Computed values

According to r²SCAN, against HSE06's band edges, F in an interstitial position (F_{i}) in monoclinic hafnium oxide (P21/c) has a defect's donor level, below the conduction-band bottom of 4.04 eV, a defect's acceptor level, above the valence-band top of 1.64 eV and a defect's deepest level, from the nearer band edge of 1.64 eV.
At the r²SCAN+rVV10, against HSE06's band edges level, I on the Se site (ISe) in SiSeS (P21/c) shows a defect's donor level, below the conduction-band bottom of 1.48 eV, a defect's acceptor level, above the valence-band top of 2.22 eV and a defect's deepest level, from the nearer band edge of 1.48 eV.
According to r²SCAN, against HSE06's band edges, interstitial Cu in Y2HfO5 (Cmcm) has a defect's donor level, below the conduction-band bottom of 1.21 eV, a defect's deepest level, from the nearer band edge of 1.41 eV and a defect's acceptor level, above the valence-band top of 4.58 eV.
At the a hydrogen-like model (on r²SCAN's band mass) level, H in an interstitial position (H_{i}) in cubic strontium titanate (Pm-3m) (remark: a hydrogen-like estimate) shows a defect's donor level, below the conduction-band bottom of 0.00 eV and a defect's deepest level, from the nearer band edge of 0.00 eV.
According to a hydrogen-like model (on r²SCAN+rVV10's band mass), Ag in an interstitial position (Ag_{i}) in PbSnTe2 (P4/mmm) (remark: a hydrogen-like estimate) has a defect's donor level, below the conduction-band bottom of 0.00 eV and a defect's deepest level, from the nearer band edge of 0.00 eV.
At the r²SCAN+rVV10, against HSE06's band edges level, interstitial F in MgCdGe2As4 (I-4) shows a defect's donor level, below the conduction-band bottom of 0.90 eV, a defect's acceptor level, above the valence-band top of 0.22 eV and a defect's deepest level, from the nearer band edge of 0.22 eV.
According to r²SCAN+rVV10, against HSE06's band edges, H in an interstitial position (H_{i}) in InGa3As3P (Pmn21) has a defect's donor level, below the conduction-band bottom of 0.64 eV, a defect's acceptor level, above the valence-band top of 0.73 eV, a defect's deepest level, from the nearer band edge of 0.64 eV and a formation energy of interstitial H⁺ at the valence-band top of 1.35 eV.
According to r²SCAN+rVV10, against HSE06's band edges, Cl in an interstitial position (Cl_{i}) in Cu2CdGeTe2Se2 (C2) has a defect's donor level, below the conduction-band bottom of 0.48 eV, a defect's acceptor level, above the valence-band top of 0.72 eV and a defect's deepest level, from the nearer band edge of 0.30 eV.
According to r²SCAN, against HSE06's band edges, Ni in an interstitial position (Ni_{i}) in α-yttrium disilicate has a defect's donor level, below the conduction-band bottom of 1.65 eV and a defect's deepest level, from the nearer band edge of 2.72 eV.
At the r²SCAN, against HSE06's band edges level, interstitial Co in Ag2Ga2Se3S (C2) shows a defect's donor level, below the conduction-band bottom of 0.09 eV and a defect's deepest level, from the nearer band edge of 0.20 eV.
According to r²SCAN, against HSE06's band edges, Cr on Y's site in Y3ScO6 (Ia-3) has a defect's donor level, below the conduction-band bottom of 3.11 eV, a defect's acceptor level, above the valence-band top of 4.08 eV, a defect's deepest level, from the nearer band edge of 2.25 eV, a peak of the defect's emission of 1.77 eV and a defect's classical barrier to capture of 0.58 eV.
At the r²SCAN, against HSE06's band edges level, Sn on the Bi site (SnBi) in La4Bi2O9 (P1) shows a defect's donor level, below the conduction-band bottom of 1.22 eV, a defect's acceptor level, above the valence-band top of 2.38 eV and a defect's deepest level, from the nearer band edge of 1.22 eV.